Simulation summary

MgHg3Se4 (space group I-42m) by r2SCAN+rVV10 -> elastic stiffness C11 61.8 GPa, elastic stiffness C12 47.6 GPa, elastic stiffness C13 47.4 GPa, elastic stiffness C33 61.8 GPa, elastic stiffness C44 20.3 GPa, elastic stiffness C66 20.6 GPa
Sr3ZnIrO6 (space group C2/c) by r2SCAN -> elastic stiffness C46 -4.3 GPa